Simulation summary

r²SCAN with HSE06 band edges predicts that Si replacing B (SiB) in B3O6Y (space group Ibam, #72) (8j site at (0.12, 0.31, 0), most favorable growth conditions for the defect) has a formation energy with Fermi level in mid gap of 0.86 eV. r²SCAN+rVV10 with HSE06 band edges predicts that F replacing S (FS) in Ge2P2S6 (space group Pc, #7) (2a site (0.48, 0.45, 0.28), most favorable growth conditions for the defect) (remark: further charges may be stable) has a formation energy with Fermi level in mid gap of 1.01 eV. r²SCAN with HSE06 band edges gives a vacancy on the Hg sublattice (VHg) in CdHg2S4Zn (space group I-42m, #121) (in the growth limit that most favours this defect) a formation energy with Fermi level in mid gap of 1.91 eV. r²SCAN with HSE06 band edges gives a Fe interstitial (Fe(i)) in trigonal FOY (in the growth limit that most favours this defect) (remark: further charges may be stable) a formation energy with Fermi level in mid gap of 3.46 eV. r²SCAN with HSE06 band edges predicts that C replacing Si (CSi) in BaRh2Si9 (space group C2/c, #15) (4e (0, 0.75, 0.25), under optimal growth conditions for forming this defect) has a formation energy with Fermi level in mid gap of 2.08 eV. r²SCAN with HSE06 band edges gives C replacing O (CO) in AgFO3S (space group P21, #4) (2a site (0.49, 0.76, 0.25), most favorable growth conditions for the defect) a formation energy with Fermi level in mid gap of 5.21 eV. r²SCAN with HSE06 band edges predicts that Sb vacancy in BaSb2O6 (space group P-31m) (in the growth that favours it most) has a formation energy with Fermi level in mid gap of 8.00 eV. r²SCAN+rVV10 with HSE06 band edges gives Zr replacing Y (ZrY) in S3SbY (space group P21/m, #11) (in the growth limit that most favours this defect) a formation energy with Fermi level in mid gap of 0.59 eV. r²SCAN with HSE06 band edges gives F on O's site in SrNb2O4 (space group Pbcm) (site 4d at 0.49 0.85 0.25, in the growth that favours it most) a formation energy with Fermi level in mid gap of 1.54 eV. r²SCAN with HSE06 band edges gives a vacancy on the Cu sublattice (VCu) in wurtz-stannite CdCu2S4Si (in the growth limit that most favours this defect) a formation energy with Fermi level in mid gap of -0.11 eV. r²SCAN+rVV10 with HSE06 band edges predicts that S on Se's site in Mg2P2Se6 (space group R-3) (in the growth that favours it most) (remark: further charges may be stable) has a formation energy with Fermi level in mid gap of 0.03 eV. r²SCAN with HSE06 band edges predicts that N replacing O (NO) in cubic O3Y2 (space group Ia-3, #206) (in the growth limit that most favours this defect) has a formation energy with Fermi level in mid gap of 1.69 eV. r²SCAN with HSE06 band edges predicts that a vacancy on the B sublattice (VB) in B2Ba4N4O (space group Cmce, #64) (in the growth limit that most favours this defect) has a formation energy with Fermi level in mid gap of 0.66 eV. r²SCAN with HSE06 band edges gives Mg replacing Ga (MgGa) in CdCuGaS3 (space group Cm, #8) (in the growth limit that most favours this defect) a formation energy with Fermi level in mid gap of 0.14 eV. r²SCAN with HSE06 band edges predicts that Al replacing Mg (AlMg) in antifluorite CMg2 (in the growth limit that most favours this defect) has a formation energy with Fermi level in mid gap of -0.19 eV. r²SCAN with HSE06 band edges gives As replacing S (AsS) in P2S8Zn3 (space group P-4n2, #118) (8i site at (0.02, 0.75, 0.86), under the growth conditions most favorable for the defect) a formation energy with Fermi level in mid gap of 1.89 eV. r²SCAN with HSE06 band edges predicts that Ni replacing Cu (NiCu) in CdCu2GeS2Te2 (space group C2, #5) (in the growth limit that most favours this defect) has a formation energy with Fermi level in mid gap of 0.64 eV. r²SCAN with HSE06 band edges predicts that C on O's site in AgMnO4 (space group P21/c) (site 4e at 0.2 0.65 0.09, in equilibrium with the phases into which the crystal would decompose) has a formation energy with Fermi level in mid gap of 7.62 eV. r²SCAN with HSE06 band edges gives Mg on In's site in CuMg2InS4 (space group I-42m) (in the growth that favours it most) (remark: further charges may be stable) a formation energy with Fermi level in mid gap of 0.45 eV. r²SCAN+rVV10 with HSE06 band edges predicts that a vacancy on the Bi sublattice (VBi) in smirnite (Bi2O5Te) (Wyckoff position 4c at (0.38, 0.25, 0.48), growth conditions giving the defect its lowest formation energy) (remark: further charges may be stable) has a formation energy with Fermi level in mid gap of 3.59 eV. r²SCAN with HSE06 band edges predicts that Al on Be's site in Be2SnGeAs4 (space group I-4) (site 2c at 0 0.5 0.25, in the growth that favours it most) has a formation energy with Fermi level in mid gap of 0.42 eV. r²SCAN with HSE06 band edges predicts that C replacing P (CP) in P10Si7Sr (space group P1, #1) (1a site (0.35, 0.43, 0.25), most favorable growth conditions for the defect) has a formation energy with Fermi level in mid gap of 1.53 eV. r²SCAN+rVV10 with HSE06 band edges predicts that Se on Te's site in Ag2CdSiTeSe3 (space group Cm) (in the growth that favours it most) (remark: Its formation energy is below zero at every Fermi level, so either the crystal takes up this defect in bulk, or a competing phase that would limit it isn't listed) has a formation energy with Fermi level in mid gap of -0.19 eV. r²SCAN+rVV10 with HSE06 band edges gives a S-on-Cd antisite (SCd) in CdS (space group P63mc, #186) (Wyckoff 2b, x = 1/3, y = 2/3, z = 0.25, at the chemical potential limit most favourable to the defect) a formation energy with Fermi level in mid gap of 2.09 eV. r²SCAN with HSE06 band edges gives a dysprosium-on-silver substitution in Ag$_2$InGaO$_4$ (space group #164) (chemical potential limit: equilibrium with host decomposition phases) (remark: further charges may be stable) a formation energy with Fermi level in mid gap of 4.13 eV. r²SCAN with HSE06 band edges predicts that a H interstitial (H(i)) in Ag2S4SiZn (space group Pmn21, #31) (in the growth limit that most favours this defect) has a formation energy with Fermi level in mid gap of 1.61 eV. r²SCAN with HSE06 band edges gives interstitial H in BeSiP2 (space group I-42d) (in the growth that favours it most) a formation energy with Fermi level in mid gap of 1.87 eV. r²SCAN with HSE06 band edges predicts that O on S's site in wurtzite ZnS (space group P63mc) (in the growth that favours it most) has a formation energy with Fermi level in mid gap of 0.63 eV. r²SCAN+rVV10 with HSE06 band edges predicts that P replacing S (PS) in HfS3 (space group P21/m, #11) (2e (0.03, 0.25, 0.83), under optimal growth conditions for forming this defect) has a formation energy with Fermi level in mid gap of 2.10 eV. r²SCAN with HSE06 band edges predicts that Nd on Ag's site in AgCu2PS4 (space group Pmn21) (in the growth that favours it most) (remark: further charges may be stable) has a formation energy with Fermi level in mid gap of 3.04 eV. r²SCAN+rVV10 with HSE06 band edges gives a Bi interstitial (Bi(i)) in trigonal Bi2Mg3 (in the growth limit that most favours this defect) a formation energy with Fermi level in mid gap of 1.61 eV. r²SCAN+rVV10 with HSE06 band edges predicts that a S-on-Tl antisite (STl) in LiSTl (space group P4/nmm, #129) (in the growth limit that most favours this defect) has a formation energy with Fermi level in mid gap of 0.96 eV.